Simulation summary

Formula	Symmetry	Theory	Conventional cell volume [Å³]	Number of atoms in the cell	Volume per atom [Å³]
CoNi₃Ge₂Si₂	Pm	GGA-PBEsol	98.79	8	12.35